DFT (PBEsol) run on SnPb4S3Se2 in I4/mmm finished: heat of formation = -0.52 eV atom⁻¹
r2SCAN+D3(BJ) run on Sb2OS2 in C2/m finished: heat of formation = -0.75 eV atom⁻¹
SevenNet-l3i5 (machine-learned potential) run on GeO6SSr in P312, No. 149 finished: heat of formation = -1.62 eV atom⁻¹
r2SCAN+rVV10 run on Fe2Se3S in Pm finished: heat of formation = -0.38 eV atom⁻¹
WC run on Ca5MgS6 in C2/m, No. 12 (remark: doubtful: it includes the strain energy of another functional's geometry) finished: heat of formation = -2.09 eV atom⁻¹
DFT (r2SCAN) run on Li6HfZr2N6 in P-31m finished: heat of formation = -1.33 eV atom⁻¹
r2SCAN+U run on CeCr3(BO3)4 in R32 finished: heat of formation = -2.76 eV atom⁻¹
DFT (r2SCAN) run on CuMo4Nb5 in P4/mmm, No. 123 finished: heat of formation = -0.06 eV atom⁻¹
DFT (r2SCAN) run on B2NbTa2 in P4/mbm, No. 127 finished: heat of formation = -0.73 eV atom⁻¹
DFT (r2SCAN) run on GaN2SnZr4 in P-6m2, No. 187 finished: heat of formation = -1.24 eV atom⁻¹
PET-OMat-S (machine-learned potential) run on Ag2CdSnTe4 in I-42m, No. 121 finished: heat of formation = -0.24 eV atom⁻¹
DFT (r2SCAN) run on Ca2O4Pu in Pbam, No. 55 finished: heat of formation = -3.34 eV atom⁻¹
r2SCAN+U run on Fe8Mn3O16 in Ama2, No. 40 finished: heat of formation = -1.75 eV atom⁻¹
DFT (r2SCAN) run on BaPt3In4 in P4/mmm finished: heat of formation = -0.72 eV atom⁻¹
DFT (r2SCAN) run on cubic O3SnSr in Pm-3m, No. 221 finished: heat of formation = -2.45 eV atom⁻¹
r2SCAN+U+rVV10 run on F5Se2V in P-1, No. 2 finished: heat of formation = -2.08 eV atom⁻¹
DFT (PBEsol) run on Ni3Si4Ti2 in P-3m1, No. 164 finished: heat of formation = -0.46 eV atom⁻¹
DFT (r2SCAN) run on LiPbS3Y in C2/m, No. 12 finished: heat of formation = -1.61 eV atom⁻¹
DFT (r2SCAN) run on Hf2Si in P6_222, No. 180 finished: heat of formation = -0.77 eV atom⁻¹; vs experiment: Hf2Si (I4/mcm): formation enthalpy -188.3 kJ/mol
r2SCAN+rVV10 run on C17H15BrO in P-1, No. 2 finished: heat of formation = -0.07 eV atom⁻¹
DFT (r2SCAN) run on B2Ca3O6 in R-3c, No. 167 finished: heat of formation = -3.15 eV atom⁻¹; vs experiment: formation enthalpy -3424.6 kJ/mol (298 K)
r2SCAN+rVV10 run on GeS2Tl in Pnma, No. 62 finished: heat of formation = -0.46 eV atom⁻¹
DFT (PBEsol) run on BeSSe4Zn4 in R3m, No. 160 finished: heat of formation = -0.70 eV atom⁻¹
r2SCAN+rVV10 run on BaBr6Th in Pmma, No. 51 finished: heat of formation = -2.15 eV atom⁻¹
DFT (r2SCAN) run on Ag3Pt in C2/m, No. 12 finished: heat of formation = -0.03 eV atom⁻¹
DFT (r2SCAN) run on KSc5As4Te2 in P-3m1 finished: heat of formation = -1.52 eV atom⁻¹
DFT (r2SCAN) run on NaHgPbSb in F-43m finished: heat of formation = -0.22 eV atom⁻¹
r2SCAN+U run on CsMoO8V2 in P-1, No. 2 finished: heat of formation = -2.27 eV atom⁻¹
TM run on TaNbCo4 in Pmma, 2 + 2 superlattice finished: heat of formation = -0.18 eV atom⁻¹
DFT (r2SCAN) run on BaPd(IO3)4 in P1 finished: heat of formation = -0.73 eV atom⁻¹
DFT (r2SCAN) run on PtAu2MoO6 in C2/c, no spin finished: heat of formation = -0.95 eV atom⁻¹
MS-B86bl run on CuMnTe2 in P-4m2, No. 115 (remark: doubtful: it includes the strain energy of another functional's geometry) finished: heat of formation = -0.18 eV atom⁻¹